TiCuSn4 (P4/mcc, tetragonal) by MACE-MPA-0 (machine-learned potential) → volume of the conventional unit cell (12 atoms) 256.7 Å³, volume per atom 21.39 Å³
tetradymite-type Sb2SeTe2 (R-3m, rhombohedral) by LDA → volume of the conventional unit cell (hexagonal axes) 444.4 Å³, number of formula units Z 3